| formula | symmetry | case | method | remark | result |
|---|---|---|---|---|---|
| triclinic Pr2MoB2O9 | No. 2 | molybdenum self-interstitial (Mo_i) | r2SCAN with HSE06 band edges | further charges may be stable | number of unpaired electrons (q = -1) 1; number of unpaired electrons (q = -2) 2 |
| ilmenite-type TiSnO3(0001) surface | No. 148 | - | r2SCAN+rVV10 | - | E_vac − E_VBM 4.9 eV |
| orthorhombic Zr6Co2C5N | No. 47 | - | PBEsol | - | volume 13 Å^3/atom |
| orthorhombic Y6Ru5Ag | No. 71 | - | r2SCAN | - | ε″ (interband, 3 eV) 10; ε″ (interband, 5 eV) 8.6 |